Task: estimate the r2SCAN result for the pyrite-type ruthenium(IV) sulfide(1 1 0) surface in No. 205 (S termination above Ru2S2, from the bulk band edges).
Answer: VBM depth below vacuum 5.65 eV

Q: What does r2SCAN + SOC give for conduction electrons in Ba3In2O5Te in No. 123 (remark: The undoped crystal's own electrons and holes change the coefficient by 10 μV/K or more up to 10¹⁹ per cm³ at 300 K, up to 10¹⁹ at 600 K and up to 10¹⁹ at 900 K, and the second set's often at heavier doping and lower temperature too. Those values hang on the gap, and on giving electrons and holes the same relaxation time. r2SCAN usually makes a gap too narrow. HSE06 gives these bands a gap of 0.42 eV)?
A: The thermoelectric power at 900 K and a carrier density of 1e+18 cm⁻³ is -66 μV/K, the thermoelectric power at 900 K and a carrier density of 1e+19 cm⁻³ is -79 μV/K and the thermoelectric power at 900 K and a carrier density of 1e+20 cm⁻³ is -90 μV/K.

Q: What does r2SCAN give for Ca2FeSn2 in C2/m?
A: The theoretical fundamental gap including spin–orbit effects is 0.00 eV.

Q: What does r2SCAN give for an isolated Si impurity in Sc5Ge3 in No. 193 (remark: it replaces Ge)?
A: The heat of solution ΔH_sol at the solubility limit is 0.00 eV and the ΔV on adding the solute is -1.2 Å³ per solute atom.